DFT results

Crystal  Space group  Method  Result
TbTlNa<sub>2</sub>Cl<sub>6</sub>  R3  r²SCAN+rVV10 shifted to the HSE06 gap  refractive index at 589 nm (E ⊥ c) 1.79; RI at 589 nm (along c) 1.78
Ga2Te3  Cc  r²SCAN+rVV10 shifted to the HSE06 gap  index of refraction at 589 nm approximately perpendicular to the bc-plane 3.79; refractive index n<sub>b</sub> at 589 nm 3.82; n at 589 nm along the indicatrix axis 7° from the crystallographic c axis 4.24
Cu<sub>2</sub>AgCsS<sub>2</sub>  C2/m  r²SCAN+rVV10 shifted to the HSE06 gap  refractive index at 589 nm normal to the ab plane 2.13; refractive index for 589 nm light polarised parallel to the a-axis 2.42; refractive index n<sub>b</sub> at 589 nm 2.49
ScCsGeSe<sub>3</sub>  P2<sub>1</sub>/m  r²SCAN+rVV10 shifted to the HSE06 gap  principal refractive index at 589 nm (30° from a) 2.63; n at 589 nm along the indicatrix axis 54° from the crystallographic c axis 2.90; refractive index n<sub>b</sub> at 589 nm 4.25
Zn<sub>2</sub>SrAsN  Cmcm  r²SCAN shifted to the HSE06 gap  refractive index for 589 nm light polarised parallel to the a-axis 3.67; refractive index n<sub>b</sub> at 589 nm 3.59; RI at 589 nm (along c) 4.02
PdAgNa<sub>2</sub>Cl<sub>6</sub>  P1  r²SCAN shifted to the HSE06 gap  n at 589 nm along the indicatrix axis 46° from the crystallographic c axis 1.18; n at 589 nm along the indicatrix axis 45° from the crystallographic c axis 2.05; principal refractive index at 589 nm (38° from a) 2.25
C13H20ClGaN2O2  P-1  r²SCAN+rVV10 shifted to the HSE06 gap  n at 589 nm along the indicatrix axis 51° from the crystallographic c axis 1.68; principal refractive index at 589 nm (39° from b) 1.71; principal refractive index at 589 nm (33° from a) 1.93
Cu<sub>2</sub>PbTl<sub>3</sub>F<sub>9</sub>  C2/m  r²SCAN shifted to the HSE06 gap  refractive index at 589 nm normal to the ab plane 1.79; refractive index n<sub>b</sub> at 589 nm 1.82; refractive index for 589 nm light polarised parallel to the a-axis 1.84
PrCeBr<sub>5</sub>  P2<sub>1</sub>/m  r²SCAN+rVV10 shifted to the HSE06 gap  principal refractive index at 589 nm (26° from a) 2.21; refractive index n<sub>b</sub> at 589 nm 1.95; n at 589 nm along the indicatrix axis 27° from the crystallographic c axis 2.13
CdTl<sub>2</sub>RbCl<sub>5</sub>  Immm  r²SCAN+rVV10 shifted to the HSE06 gap  refractive index for 589 nm light polarised parallel to the a-axis 1.89; refractive index n<sub>b</sub> at 589 nm 1.89; RI at 589 nm (along c) 1.98
ScRb<sub>5</sub>O<sub>4</sub>  Pmmn  r²SCAN shifted to the HSE06 gap  refractive index for 589 nm light polarised parallel to the a-axis 1.74; refractive index n<sub>b</sub> at 589 nm 1.74; RI at 589 nm (along c) 1.71
LuSI  Pmmn  r²SCAN+rVV10 shifted to the HSE06 gap  refractive index for 589 nm light polarised parallel to the a-axis 2.38; refractive index n<sub>b</sub> at 589 nm 2.29; RI at 589 nm (along c) 2.26